With HSE06, we obtain for KHo(SO₄)₂·H₂O (P2₁/c) (remark: 4f levels left out) a theoretical lowest direct bandgap of 7.63 eV.
With r2SCAN, we obtain for Ca3LaMg4 (P4/mmm) an Im ε_inter at ħω = 0.5 eV of 78, an Im ε_inter at ħω = 0.75 eV of 36, an Im ε_inter at ħω = 1 eV of 19, an Im ε_inter at ħω = 1.25 eV of 16, an Im ε_inter at ħω = 1.5 eV of 17 and an Im ε_inter at ħω = 2 eV of 11.
Calculations on C₂H₃KN₁₀O₃ (P2₁/c) with r2SCAN+rVV10 yield a shortest O–H bond length of 0.97 angstrom, a shortest N–H bond length of 1.07 angstrom, a shortest O–N bond length of 1.24 angstrom, a shortest N–N bond length of 1.28 angstrom, a shortest C–N bond length of 1.33 angstrom and a shortest K–O bond length of 2.74 angstrom.
With r2SCAN+U, we obtain for Ba8Y4CuW3O24 (I4/mmm) an energy gain of the lowest magnetic state found (collinear or noncollinear) over the trial's own order of 0.0 meV per magnetic atom, a non-collinear energy gain ΔE at fixed cell and atomic positions of 0.0 meV per magnetic atom, a stabilisation energy of non-collinear magnetic order with respect to the lowest-energy collinear order of 0.0 meV per magnetic atom, a noncoplanar energy gain ΔE vs. the lowest collinear or coplanar spin arrangement of 0.0 meV per magnetic atom, an energy of the FM state above the lowest magnetic order (collinear or noncollinear) of 8 meV per magnetic atom and a magnetisation with non-collinear order allowed of 0.00 T.
Calculations on Cs₂RbI₃ (P-3m1) with r2SCAN+rVV10 yield a cesium 5p occupation number per atom of 6.0, a centroid of the occupied Cs 5p PDOS (E_VBM = 0) of -6.85 eV, a rubidium 4p occupation number per atom of 6.0, a centroid of the occupied Rb 4p PDOS (E_VBM = 0) of -9.35 eV, an iodine 5p occupation number per atom of 5.8 and a centroid of the occupied I 5p PDOS (E_VBM = 0) of -0.37 eV.
Calculations on Sc₄GeTeSe₂ (P2/m) with r2SCAN yield a theoretical electronic band gap E_g with SOC included of 0.00 eV.
Calculations on pyrochlore-type La₂Zr₂O₇ (110) covered by α-SrTa₂O₆ (001) with r2SCAN+rVV10 with HSE06 band edges yield a VBO (SrTa₂O₆ − La₂Zr₂O₇) of -0.468 eV and a CBO (SrTa₂O₆ − La₂Zr₂O₇) of -1.21 eV.
With r2SCAN+rVV10, we obtain for NaAcTe₂ (R-3m) a valence-band separation E_v1 − E_v2 of 0.07 eV.